First-principles data

PET-OMat-S (machine-learned potential) run on FeCoPtNi [Pmmm, orthorhombic] finished: cell volume (Z = 1) = 49.57 Å³
PBE run on Cr3Os [Pm-3n, cubic] finished: unit cell volume (Z = 2) = 100.0 Å³, volume per atom = 12.50 Å³
r²SCAN+rVV10 run on Sn3Se3S [P2_1/m, monoclinic] finished: unit cell volume (Z = 2) = 366.7 Å³, volume per atom = 26.19 Å³
SevenNet-l3i5 (machine-learned potential) run on In4GaAsSb4 [I-4m2, tetragonal] finished: unit cell volume = 674.7 Å³, number of formula units Z = 2